compound, method, remark, result
Al (111) on top of LaAlO₃ (112̄0), r2SCAN+rVV10 with HSE06 band edges, -, φBn 1.07 eV
Ni₃Sn₄/AlP (001), r2SCAN with HSE06 band edges, this method failed its lab check, φBn 0.90 eV; φBp 1.35 eV